Computed values

r²SCAN predicts that LiMgPtSn (space group F-43m) has a modulus of rigidity of 44.8 GPa, a Young's modulus of elasticity of 117 GPa, a Poisson's ratio (μ) of 0.30, a calculated density of 8.59 g cm⁻³, a modulus of hydrostatic compression of 98.6 GPa and a universal elastic anisotropy index of 2.4.
r²SCAN predicts that TiV₅Mo₆ (space group Immm) has a modulus of rigidity of 46.5 GPa, a Young's modulus of elasticity of 131 GPa, a Poisson's ratio (μ) of 0.40, a calculated density of 8.39 g cm⁻³, a modulus of hydrostatic compression of 225 GPa and a universal elastic anisotropy index of 2.1.
r²SCAN+rVV10 predicts that barium ditelluride (space group Pnma) has a modulus of rigidity of 22.9 GPa, a Young's modulus of elasticity of 56.9 GPa, a Poisson's ratio (μ) of 0.24, a calculated density of 5.96 g cm⁻³, a modulus of hydrostatic compression of 37.0 GPa and a universal elastic anisotropy index of 0.42.